Computed values

When the Dy-Cu-Au compound Dy₂CuAu (Fm3̄m) is calculated with PBEsol, the unit cell volume is 341.9 Å³ and the number of formula units Z is 4. When NaSr2PuO6 (P21/c) is calculated with r2SCAN, the cell volume V is 293.4 Å³, the number of atoms in the cell is 20 and the volume per atom is 14.67 Å³. We ran r2SCAN on the magnesium titanium tantalum nitride MgTi₂Ta₂N₅ (R3̄m) and found that its unit cell volume (hexagonal axes) is 300.3 Å³ and its number of formula units Z is 3. When the Hf-Nb-Cu compound HfNb₂Cu (P4/mmm) is calculated with LDA, the unit cell volume is 65.68 Å³, the number of atoms in the cell is 4 and the volume per atom is 16.42 Å³. When the Ta-Mo compound TaMo₈ (I4/mmm) is calculated with MACE-MPA-0 (machine-learned potential), the unit cell volume (Z = 2) is 287.2 Å³. When the rhodium boride Rh₃B₂ (R3̄c) is calculated with r2SCAN, the cell volume (hexagonal axes) is 330.3 Å³, the number of formula units Z is 6 and the volume per atom is 11.01 Å³. When the titanium indium nitride Ti₆In₂N (P4/mmm) is calculated with PBEsol, the unit cell volume is 141.0 Å³, the number of atoms in the cell is 9 and the volume per atom is 15.66 Å³. We ran LDA on Ta2ZnS4 (P-3m1) and found that its unit cell volume is 115.2 Å³ and its number of formula units Z is 1. When Hf11Ti35VSi (Pm) is calculated with r2SCAN, the volume of the conventional unit cell (Z = 1) is 877.9 Å³. We ran LDA on GaAlNP (P3m1) and found that its volume of the unit cell (Z = 2) is 119.4 Å³. We ran SOGGA on the Pd-Au-Sn compound Pd₂AuSn₂ (P3m1) and found that its unit cell volume (5 atoms) is 94.41 Å³. When CaLu3 (P-6m2) is calculated with PET-OMAD-S (machine-learned potential), the cell volume (4 atoms) is 117.4 Å³.